Within DFT (r2SCAN), Sr3Sc2IrO9 (P-3m1) is found to have a θCW of -323 K.
Within r2SCAN+U, monoclinic BaZnFeF7 (P21/c) is found to have a θCW of -3.6 K.
monoclinic CuN2F2 (C2/m) was studied in r2SCAN+rVV10, where its θCW equals -6.4 K.
Ba3MgRuIrO9 (P-3m1) was studied in DFT (r2SCAN), where its θCW equals -215 K.
Within r2SCAN+U, Ba3FeGe5O14 (C2) is found to have a θCW of -1.2 K.
Within r2SCAN+U, Mg2Co3O8 (P-1) is found to have a θCW of -4.1 K.
Within r2SCAN+U, rhombohedral Li2MgNiF6 (R3) is found to have a θCW of 0.007 K.
Within r2SCAN+U, monoclinic Ag2MgCoF6 (P21/c) is found to have a θCW of -1.6 K.
Within r2SCAN+rVV10, rhombohedral iron(III) phosphinate (R-3) is found to have a θCW of -15 K.
ZrTiBi (P4/nmm) was studied in DFT (r2SCAN), where its θCW equals -63 K.
Within DFT (r2SCAN), orthorhombic YMg2Co (Cmcm) is found to have a θCW of 217 K.
Within r2SCAN+U+rVV10, CoPO3F·3H2O (P-1) is found to have a θCW of -3.9 K.